C7H14MnO12 (P-1)
functional: r2SCAN + spin-orbit coupling
magnetic anisotropy energy (MAE): 0.0056 meV per magnetic atom